r²SCAN+rVV10 predicts that amorphous Al0.59Si0.33Sr0.08O1.63 (remark: a learned potential made the glass) has a lattice vibrational entropy at 300 K of 1.74 k_B per atom and a ZPE of 93.4 meV per atom.